[AMSET without the carriers' screening of phonons (r2SCAN's bands fitted to HSE06's, with spin-orbit coupling)] CaSc2Se4 in P2/m: electron mobility at 300 K (AMSET) = 47 cm2/V·s, n-type PF_max at 300 K calculated with AMSET = 4.2 μW/(cm K²), AMSET thermopower at n = 10¹⁹ cm⁻³ and T = 300 K = -229 uV/K, maximum n-type thermoelectric figure of merit at 300 K for an assumed κL = 0.10, second-best-axis μn at 300 K computed with AMSET = 61 cm2/V·s, intrinsic electron–polar-phonon scattering rate at 300 K = 78.8 per ps